With G0W0+BSE, we obtain for ordered LaYO2I1.5Br0.5 (I4mm) (remark: doubtful) a binding energy E_bind of the lowest momentum-direct exciton of 0.664 eV, an EX (lowest bright state) of 5.010 eV and a refractive index at 589 nm including excitonic effects of 2.041.
Calculations on WMo5Rh6 (Cmmm) with r²SCAN yield an E_f of -0.18 eV atom⁻¹.
Calculations on ordered Mg0.75Hg0.25Te (P-43m) with optB88-vdW yield a min. optical phonon freq. at Γ (imag. as negative) of 34.48 1/cm.
With SOGGA, we obtain for Pb2Sb2O7 (C2/m) (remark: doubtful) an average electron effective mass of 0.52 m_e.
With r²SCAN, we obtain for ScFe2Ga (Pmma) an average partial charge on scandium by Bader partitioning of 1.51 e, an average partial charge on iron by Bader partitioning of -0.36 e and an average partial charge on gallium by Bader partitioning of -0.79 e.
With r²SCAN, we obtain for LuTi2Ga4 (I4/mmm) (+3.6% [001] uniaxial strain, lateral dimensions fixed) a DOS within ~0.2 eV of EF of 0.763 states/eV per atom, a strain energy Es of 11.35 meV atom⁻¹ and a stress along the uniaxial loading direction (positive for tension) of 5.625 GPa.
With HSE06, we obtain for the H interstitial (H_i) in ordered Mg0.5Cd0.5Se (P-4m2) a (1+/1−) level relative to the valence band maximum of 1.85 eV and a (1+/1−) level's depth below the conduction band minimum of 0.64 eV.
With r²SCAN, we obtain for Y2MgCu2 (C2/c) an avg. Bader vol. (Y) of 18.7 Å³, an avg. Bader vol. (Mg) of 11.1 Å³ and an avg. Bader vol. (Cu) of 29.4 Å³.
With r2SCAN+rVV10 with HSE06 band edges, we obtain for K (110) on top of ZrO2-terminated BaZrO3 (001) an n-type barrier height of -0.07 eV.
Calculations on Sr4Zr4O11 (P1) with r²SCAN yield a highest longitudinal piezoelectric constant e of 1.70 C/m², a longitudinal d_max of 7.3 pC/N, a max. shear d coefficient of 9.4 pC/N, a magnitude of the hydrostatic piezoelectric coefficient dh of 4.3 pC/N, a highest longitudinal piezoelectric coefficient g of 15.6 mV m/N and a largest squared electromechanical coupling coefficient for thickness vibration of 2.3 %.
With r2SCAN+U, we obtain for CaYMo2O8 (I-4) a Pugh ratio (K/G) of 3.08, a speed of sound (longitudinal) of 5.67 km/s, a transverse sound velocity of 2.70 km/s, an average speed of sound of 3.04 km/s, a ΘD of 389 K and an amorphous limit of the lattice thermal conductivity of 1.1 W/m-K.
Calculations on Sc2MgAl (P4/mmm) with r²SCAN yield an imaginary dielectric function ε2 (interband only) at 0.5 eV of 24, an imaginary dielectric function ε2 (interband only) at 0.75 eV of 20, an imaginary dielectric function ε2 (interband only) at 1 eV of 29, an imaginary dielectric function ε2 (interband only) at 1.25 eV of 30, an imaginary dielectric function ε2 (interband only) at 1.5 eV of 37 and an imaginary dielectric function ε2 (interband only) at 2 eV of 22.
With r²SCAN, we obtain for defect stannite ZnGa2Se4 a me* (∥ ab) of 0.16 m_e and an effective electron mass in the c direction of 0.19 m_e.
Calculations on Ta3RuN (Cmcm) with r²SCAN (remark: elastically unstable) yield a C44 of -15.4 GPa, a C55 of 127 GPa and a C66 of 139 GPa.
With Stillinger-Weber (force field), we obtain for Cd3ZnTe3S (Pmm2) (-2% uniaxial strain along [001]) a volume per atom of 29.8 A^3/atom.
With vdW-DF2, we obtain for In substituting for Al (site 2 of 2) in MgZr12Al3 (P4/mmm) (1 in 6) a DOS within ~0.4 eV of EF of 0.949 states/eV per atom.